First-principles data

With r2SCAN, we obtain for Zr2O (P42/mnm) a ΔE_hull of 58 meV/atom, a crystal binding energy relative to isolated atoms of 6.67 eV per atom, a DOS at the Fermi level of 0.45 per eV per atom, a bare Sommerfeld coefficient of 3.15 mJ/(mol K²) and a crystallographic density D_x of 6.85 g cm⁻³.
Calculations on La3YRh8 (R3m) with r2SCAN yield a ΔE_hull of 14 meV/atom, a crystal binding energy relative to isolated atoms of 5.68 eV per atom, a DOS at the Fermi level of 0.42 per eV per atom, a bare Sommerfeld coefficient of 11.8 mJ/(mol K²) and a crystallographic density D_x of 9.99 g cm⁻³.
Calculations on Ba2Ca2Ni3C5 (C2/m) with r2SCAN yield a ΔE_hull of 9 meV/atom, a crystal binding energy relative to isolated atoms of 5.23 eV per atom, a DOS at the Fermi level of 0.16 per eV per atom, a bare Sommerfeld coefficient of 4.6 mJ/(mol K²) and a crystallographic density D_x of 4.55 g cm⁻³.
With r2SCAN, we obtain for VFeRuGe (F-43m) a ΔE_hull of 70 meV/atom, a crystal binding energy relative to isolated atoms of 5.13 eV per atom, a DOS at the Fermi level of 0.37 per eV per atom, a bare Sommerfeld coefficient of 3.48 mJ/(mol K²) and a crystallographic density D_x of 9.06 g cm⁻³.
Calculations on Ca5MgAg4 (P4/mmm) with r2SCAN yield a ΔE_hull of 41 meV/atom, a crystal binding energy relative to isolated atoms of 2.59 eV per atom, a DOS at the Fermi level of 0.90 per eV per atom, a bare Sommerfeld coefficient of 21.2 mJ/(mol K²) and a crystallographic density D_x of 4.15 g cm⁻³.
With r2SCAN, we obtain for CuCoTiS4 (Imma) a ΔE_hull of 32 meV/atom, a crystal binding energy relative to isolated atoms of 4.49 eV per atom, a DOS at the Fermi level of 0.03 per eV per atom, a bare Sommerfeld coefficient of 0.56 mJ/(mol K²) and a crystallographic density D_x of 4.29 g cm⁻³.
Calculations on Zr5Sn3Sb (P63/mcm) with r2SCAN yield a ΔE_hull of 11 meV/atom, a crystal binding energy relative to isolated atoms of 5.22 eV per atom, a DOS at the Fermi level of 0.40 per eV per atom, a bare Sommerfeld coefficient of 8.46 mJ/(mol K²), a crystallographic density D_x of 7.69 g cm⁻³ and an energy of formation including the spin-orbit interaction of -0.696 eV per atom.
Calculations on Ti3NbMn2 (P4/mmm) with r2SCAN yield a ΔE_hull of 36 meV/atom, a crystal binding energy relative to isolated atoms of 4.54 eV per atom, a DOS at the Fermi level of 0.89 per eV per atom, a bare Sommerfeld coefficient of 12.66 mJ/(mol K²) and a crystallographic density D_x of 6.48 g cm⁻³.
With r2SCAN, we obtain for Li4LaCu3F12 (Im-3) a ΔE_hull of 27 meV/atom, a crystal binding energy relative to isolated atoms of 4.45 eV per atom, a DOS at the Fermi level of 0.76 per eV per atom, a bare Sommerfeld coefficient of 36.0 mJ/(mol K²) and a crystallographic density D_x of 4.74 g cm⁻³.
With r2SCAN, we obtain for Sc3Co4Ga2 (C2/m) a ΔE_hull of 142 meV/atom, a crystal binding energy relative to isolated atoms of 4.38 eV per atom, a DOS at the Fermi level of 0.63 per eV per atom, a bare Sommerfeld coefficient of 13.41 mJ/(mol K²) and a crystallographic density D_x of 5.87 g cm⁻³.
Calculations on Co3S8 (R-3) with r2SCAN yield a ΔE_hull of 14 meV/atom, a crystal binding energy relative to isolated atoms of 3.80 eV per atom, a DOS at the Fermi level of 0.18 per eV per atom, a bare Sommerfeld coefficient of 4.7 mJ/(mol K²) and a crystallographic density D_x of 4.36 g cm⁻³.
With r2SCAN, we obtain for Cu3RuO6 (R-3) a ΔE_hull of 79 meV/atom, a crystal binding energy relative to isolated atoms of 4.26 eV per atom, a DOS at the Fermi level of 0.29 per eV per atom, a bare Sommerfeld coefficient of 6.9 mJ/(mol K²) and a crystallographic density D_x of 6.40 g cm⁻³.
Calculations on Ti3Au2Al3 (Pmmm) with r2SCAN yield a ΔE_hull of 12 meV/atom, a crystal binding energy relative to isolated atoms of 4.48 eV per atom, a DOS at the Fermi level of 0.39 per eV per atom, a bare Sommerfeld coefficient of 7.36 mJ/(mol K²), a crystallographic density D_x of 7.99 g cm⁻³ and an energy of formation including the spin-orbit interaction of -0.545 eV per atom.
With r2SCAN, we obtain for Ti4Ru3Zn (Pmmm) a ΔE_hull of 31 meV/atom, a crystal binding energy relative to isolated atoms of 5.55 eV per atom, a DOS at the Fermi level of 0.31 per eV per atom, a bare Sommerfeld coefficient of 5.92 mJ/(mol K²) and a crystallographic density D_x of 7.96 g cm⁻³.
With r2SCAN+U, we obtain for CeBi2O4Cl (P4/mmm) a ΔE_hull of 1 meV/atom, a DOS at the Fermi level of 0.27 per eV per atom, a bare Sommerfeld coefficient of 5.12 mJ/(mol K²), a crystallographic density D_x of 7.80 g cm⁻³ and a Fermi-level DOS including spin-orbit effects of 0.31 per eV per atom.
With r2SCAN, we obtain for CsRuOsO6 (Imma) a ΔE_hull of 1 meV/atom, a crystal binding energy relative to isolated atoms of 4.90 eV per atom, a DOS at the Fermi level of 0.22 per eV per atom, a bare Sommerfeld coefficient of 4.59 mJ/(mol K²), a crystallographic density D_x of 6.61 g cm⁻³ and an energy of formation including the spin-orbit interaction of -1.332 eV per atom.